Na2CN2 (disodium cyanamide) [C2/m] by r2SCAN => specific heat cv at 298 K 1.07 kJ/(kg K)